Au (space group I-43d) was studied in r²SCAN, where its shear modulus equals 20 GPa and its Young's modulus equals 57 GPa. Experimentally, Au (fcc, Fm-3m) has a shear modulus of 28.5 GPa and a Young's modulus of 78 GPa.
GaHfCu2 (space group P6_3/mmc) was studied in r²SCAN, where its mean Bader charge (Cu) equals -0.72 e, its mean Bader charge (Hf) equals 1.63 e and its mean Bader charge (Ga) equals -0.19 e.
Within r²SCAN, K2PdH4 (space group I4/mmm) is found to have a field gradient Vzz (K) of -1.04 ×10²¹ V/m², a field gradient's asymmetry (K) of 0.00, a quadrupole coupling size (K) of 1.52 MHz, a highest NQR line (K) of 0.759 MHz, a field gradient Vzz (H) of 0.97 ×10²¹ V/m² and a field gradient's asymmetry (H) of 0.04.
Within r²SCAN, VHgS2 (space group Pmc2_1) is found to have a volume of 20 Å³/atom.
ZnZr2Y (space group P4mm) was studied in r²SCAN, where its states at the Fermi level equals 0.84 per eV per atom.
the Ni2Ge3O8 (001) surface (space group C2/m) was studied in r²SCAN, where its surface energy equals 0.6 J/m2.
In2Sc5 (space group R-3m) was studied in r²SCAN, where its magnetic moment equals 0.1 μB/atom.
TaTi2S6 (space group C2/m) was studied in HSE06 (remark: doubtful: it includes the strain energy of another functional's geometry), where its formation energy equals -1.4 eV/atom.